MgIr₂Si (P4/mmm) was studied in r2SCAN meta-GGA, where its Fermi-level density of states g(EF) in the presence of SOC equals 0.34 per eV per atom and its cohesion energy calculated with SO coupling equals 5.39 eV atom⁻¹.